DFT results

formula	symmetry	system	theory	result
YZrZn	Cmcm	-	r²SCAN	resistivity–mean free path product along the worst axis 20.0 ×10⁻¹⁶ Ω m²
Pb5GeSe3S3	P4/mmm	using the Pb5SnSe3S3 cell parameters	HSE	calculated energy band gap 0.79 eV